| formula | symmetry | theory | result |
|---|---|---|---|
| RbBr3 | R-3m | r²SCAN+rVV10 | pressure dependence of the mean index of refraction d⟨n⟩/dP 55.74 10⁻³ per GPa; largest longitudinal-mode acousto-optic figure of merit 149.39 10⁻¹⁵ s³/kg; maximum Brillouin figure of merit n⁷p²/(ρv) 1576 10⁻⁹ m² s/kg |
| LiInGeS₄ | I4̄ | r²SCAN+rVV10 | pressure dependence of the mean index of refraction d⟨n⟩/dP 26.63 10⁻³ per GPa; maximum stress-optic coefficient 25.71 per TPa; largest longitudinal-mode acousto-optic figure of merit 31.92 10⁻¹⁵ s³/kg; maximum Brillouin figure of merit n⁷p²/(ρv) 979 10⁻⁹ m² s/kg |
| RbF3 | Pnnm | r²SCAN+rVV10 | pressure dependence of the mean index of refraction d⟨n⟩/dP 36.35 10⁻³ per GPa; maximum stress-optic coefficient 86.57 per TPa; largest longitudinal-mode acousto-optic figure of merit 106.1 10⁻¹⁵ s³/kg; maximum Brillouin figure of merit n⁷p²/(ρv) 742.4 10⁻⁹ m² s/kg |
| AgScS₂ | P3m1 | r²SCAN+rVV10 | pressure dependence of the mean index of refraction d⟨n⟩/dP 12.12 10⁻³ per GPa; largest longitudinal-mode acousto-optic figure of merit 17.38 10⁻¹⁵ s³/kg; maximum Brillouin figure of merit n⁷p²/(ρv) 1733 10⁻⁹ m² s/kg |
| Rb₂HgO₂ | I4/mmm | DFT (r2SCAN) | pressure dependence of the mean index of refraction d⟨n⟩/dP 16.47 10⁻³ per GPa; maximum stress-optic coefficient 10.35 per TPa; largest longitudinal-mode acousto-optic figure of merit 11.16 10⁻¹⁵ s³/kg; maximum Brillouin figure of merit n⁷p²/(ρv) 169.4 10⁻⁹ m² s/kg |
| ordered SrGeSe₀.₂₅S₁.₇₅ | P2₁ | r²SCAN+rVV10 | pressure dependence of the mean index of refraction d⟨n⟩/dP 44.45 10⁻³ per GPa; maximum stress-optic coefficient 44.65 per TPa; largest longitudinal-mode acousto-optic figure of merit 172.54 10⁻¹⁵ s³/kg; maximum Brillouin figure of merit n⁷p²/(ρv) 9128 10⁻⁹ m² s/kg |
| NaLi₂InP₂ | I4̄2d | r²SCAN+rVV10 | pressure dependence of the mean index of refraction d⟨n⟩/dP -11.51 10⁻³ per GPa; maximum stress-optic coefficient 39.96 per TPa; largest longitudinal-mode acousto-optic figure of merit 25.78 10⁻¹⁵ s³/kg; maximum Brillouin figure of merit n⁷p²/(ρv) 141.7 10⁻⁹ m² s/kg |
| BaZnO₂ | P3₁21 | r²SCAN+rVV10 | pressure dependence of the mean index of refraction d⟨n⟩/dP 1.51 10⁻³ per GPa; maximum stress-optic coefficient 10 per TPa; largest longitudinal-mode acousto-optic figure of merit 1.04 10⁻¹⁵ s³/kg; maximum Brillouin figure of merit n⁷p²/(ρv) 50.3 10⁻⁹ m² s/kg |